First-principles data

cubic potassium bismuthide (under 1.5 GPa) was studied in PBEsol, where its average electron effective mass equals 0.08 m_0.